Computed values

Q: What does r2SCAN+rVV10 shifted to the HSE06 gap give for BrF<sub>4</sub>·2HF in Pc, No. 7?
A: The calculated onset above band gap is 0.13 eV, the onset of direct absorption at 10 per μm is 4.46 eV, the direct absorption at 589 nm is 0.00 per μm and the efficiency of an ideal solar cell 0.5 μm thick by direct absorption is 1.9 %.

Task: estimate the r2SCAN+U shifted to the HSE06 gap result for Na4MgNi4O10 in P1.
Answer: calculated onset above band gap 0.19 eV, onset of direct absorption at 10 per μm 2.40 eV, direct absorption at 589 nm 1.4 per μm and efficiency of an ideal solar cell 0.5 μm thick by direct absorption 19.6 %

Task: estimate the r2SCAN+rVV10 shifted to the HSE06 gap result for CsAmPS<sub>4</sub> in P2<sub>1</sub>/m, No. 11.
Answer: calculated onset above band gap 0.21 eV, onset of direct absorption at 10 per μm 2.23 eV, direct absorption at 589 nm 5.1 per μm and efficiency of an ideal solar cell 0.5 μm thick by direct absorption 24.9 %

Task: estimate the r2SCAN+rVV10 shifted to the HSE06 gap result for LiAg<sub>2</sub>VSe<sub>4</sub> in I-42m, No. 121.
Answer: calculated onset above band gap 0.50 eV, onset of direct absorption at 10 per μm 1.71 eV, direct absorption at 589 nm 45 per μm and efficiency of an ideal solar cell 0.5 μm thick by direct absorption 17.8 %

Q: What does r2SCAN shifted to the HSE06 gap + spin-orbit coupling give for TlSr<sub>2</sub>AtO<sub>6</sub> in R3, No. 146?
A: The calculated onset above band gap is 0.84 eV, the onset of direct absorption at 10 per μm is 2.30 eV, the direct absorption at 589 nm is 0.00 per μm and the efficiency of an ideal solar cell 0.5 μm thick by direct absorption is 9.4 %.

Task: estimate the r2SCAN+rVV10 shifted to the HSE06 gap result for AuInTe<sub>2</sub> in P-1, No. 2.
Answer: calculated onset above band gap 0.50 eV, onset of direct absorption at 10 per μm 2.10 eV, direct absorption at 589 nm 10 per μm and efficiency of an ideal solar cell 0.5 μm thick by direct absorption 15.5 %

Task: estimate the r2SCAN+U+rVV10 shifted to the HSE06 gap result for NaLiMoBr<sub>6</sub> in P-31c, No. 163.
Answer: calculated onset above band gap 0.33 eV, onset of direct absorption at 10 per μm 1.37 eV, direct absorption at 589 nm 6.0 per μm and efficiency of an ideal solar cell 0.5 μm thick by direct absorption 21.5 %

Task: estimate the r2SCAN shifted to the HSE06 gap result for Bi<sub>2</sub>MoO<sub>6</sub> in P4<sub>2</sub>/mnm, No. 136.
Answer: calculated onset above band gap 0.21 eV, onset of direct absorption at 10 per μm 2.04 eV, direct absorption at 589 nm 13 per μm and efficiency of an ideal solar cell 0.5 μm thick by direct absorption 22.9 %